DFT results

Calculations on Co1 Fe1 Ni2 [P4/mmm] with r2SCAN meta-GGA yield a maximum local magnetic moment of 3.04 μB, a μ_0M_s of 1.61 T, an abs((N_↑ − N_↓)/(N_↑ + N_↓)) at EF of 53 % and an energy advantage of parallel spin alignment over the best alternative arrangement of 128 meV per magnetic atom.
Calculations on Hf1 Se3 Ti1 [C2/m] with r2SCAN+rVV10 yield a maximum local magnetic moment of 1.00 μB, a μ_0M_s of 0.00 T, an abs((N_↑ − N_↓)/(N_↑ + N_↓)) at EF of 0.00 % and an energy advantage of parallel spin alignment over the best alternative arrangement of -38 meV per magnetic atom.
With r2SCAN meta-GGA, we obtain for YFe4Si2 [Pnnm] a maximum local magnetic moment of 2.58 μB, a μ_0M_s of 1.07 T, an abs((N_↑ − N_↓)/(N_↑ + N_↓)) at EF of 24 % and an energy advantage of parallel spin alignment over the best alternative arrangement of 8 meV per magnetic atom.
With r2SCAN meta-GGA, we obtain for Al2 Mn1 [P4/nmm] a maximum local magnetic moment of 3.07 μB, a μ_0M_s of 0.00 T, an abs((N_↑ − N_↓)/(N_↑ + N_↓)) at EF of 0.00 % and an energy advantage of parallel spin alignment over the best alternative arrangement of -44.2 meV per magnetic atom.
With r2SCAN meta-GGA, we obtain for GdIn2O4 [P21/m] (remark: the magnetic order is undecided) a maximum local magnetic moment of 6.86 μB, a μ_0M_s of 0.00 T, an abs((N_↑ − N_↓)/(N_↑ + N_↓)) at EF of 0.00 % and an energy advantage of parallel spin alignment over the best alternative arrangement of -3 meV per magnetic atom.
With r2SCAN meta-GGA, we obtain for Sr2CdIrO6 [P21/c] a maximum local magnetic moment of 1.17 μB, a μ_0M_s of 0.00 T and an energy advantage of parallel spin alignment over the best alternative arrangement of -17 meV per magnetic atom.
Calculations on Ni1 Ti1 [Cc] with r2SCAN meta-GGA (remark: the magnetic order is undecided) yield a maximum local magnetic moment of 0.57 μB, a μ_0M_s of 0.00 T, an abs((N_↑ − N_↓)/(N_↑ + N_↓)) at EF of 0.00 % and an energy advantage of parallel spin alignment over the best alternative arrangement of -2 meV per magnetic atom.
With r2SCAN+U, we obtain for Ge1 Li1 Mg7 O32 V15 [P1] (remark: the magnetic order is undecided) a maximum local magnetic moment of 1.52 μB, a μ_0M_s of 0.12 T and an energy advantage of parallel spin alignment over the best alternative arrangement of -21 meV per magnetic atom.
Calculations on Au4 Ti1 [I4/m] with r2SCAN meta-GGA yield a maximum local magnetic moment of 0.57 μB, a μ_0M_s of 0.00 T, an abs((N_↑ − N_↓)/(N_↑ + N_↓)) at EF of 0.00 % and an energy advantage of parallel spin alignment over the best alternative arrangement of -13 meV per magnetic atom.
With r2SCAN meta-GGA, we obtain for Fe11Co2Rh3 [Pm-3m] a maximum local magnetic moment of 3.10 μB, a μ_0M_s of 2.24 T, an abs((N_↑ − N_↓)/(N_↑ + N_↓)) at EF of 44 % and an energy advantage of parallel spin alignment over the best alternative arrangement of 131 meV per magnetic atom.
With r2SCAN+U, we obtain for In1 Mg4 O48 P16 V3 [P-1] (remark: the magnetic order is undecided) a maximum local magnetic moment of 2.28 μB, a μ_0M_s of 0.05 T and an energy advantage of parallel spin alignment over the best alternative arrangement of -2 meV per magnetic atom.
With r2SCAN meta-GGA, we obtain for La1 Mn1 N1 P1 [P4/nmm] a maximum local magnetic moment of 1.91 μB, a μ_0M_s of 0.37 T, an abs((N_↑ − N_↓)/(N_↑ + N_↓)) at EF of 31 % and an energy advantage of parallel spin alignment over the best alternative arrangement of 4 meV per magnetic atom.